When MgAl2S4 (Fd-3m) is calculated with r2SCAN meta-GGA, the density is 2.61 g/cm³, the energy above competing phases is 18 meV/atom and the cohesive energy is 4.34 eV/atom.

When an In$_{3}$Te(0 0 1) slab (Pnma) (9.7 Å slab) is calculated with DFT-LDA (remark: doubtful: it includes the strain energy of another functional's geometry), the surface energy is 0.37 J/m².

We ran r2SCAN+rVV10 on Be$_{2}$Cl$_{8}$KSc (R$\bar{3}$) and found that its mean electron mass is 7.90 electron masses.

When a neutral Br-on-Cl antisite defect (BrCl) in a sheet of Bi$_{2}$BrClO$_{2}$ (biaxial strain ε$_{∥}$ = -2%, cell size 24 atoms) is calculated with DFT (PBEsol), the height between the outermost atoms is 5.836 Å, the mean outward shift of the defect site's first shell of neighbours is -0.001 Å and the largest shift of a host atom is 0.008 Å.

When Be$_{2}$SSe (I$\bar{4}$2d) is calculated with r2SCAN+rVV10, the energy of formation is -1.08 eV per atom.

When Ba$_{2}$LaO$_{6}$Ta (P2$_{1}$/c) is calculated with r2SCAN meta-GGA, the highest phonon frequency is 783 cm-1, the mean phonon frequency is 260 cm-1, the Debye temperature of the mean phonon frequency is 500 K, the widest phonon gap is 115 cm-1, the zero point energy is 48.4 meV/atom and the isochoric specific heat at 298 K is 0.307 J/(g K).

When a (2 1 1)-oriented surface of tantalum (Ta) (Im$\bar{3}$m) is calculated with r2SCAN meta-GGA, the surface energy is 2.94 J/m². When Ta (Im-3m) is measured, the mean surface energy is 2.5 J/m² (solid-vapor, at the melting point).

We ran r2SCAN meta-GGA on CoNi5As (P4/mmm) and found that its bulk modulus is 190 GPa.